Calculated properties

| formula | symmetry | theory | result |
|---|---|---|---|
| monoclinic La2AuP2O | C2/m, no. 12 | r²SCAN | shortest P–P bond length 2.22 Å; NN Au–P separation 2.42 Å; NN La–O separation 2.42 Å |
| cubic iron rhodium (110) deposited on cubic triiron aluminide (110) | - | r2SCAN+rVV10 | W_sep 5.26 J m-2; shortest distance across the interface 2.42 Å; contact potential difference Φ(film) − Φ(substrate) 0.19 eV |